Computed values

r²SCAN+U+rVV10 gives VCl2 [P-31c] a conventional cell volume of 382.9 Å³ and a number of atoms in the cell of 18.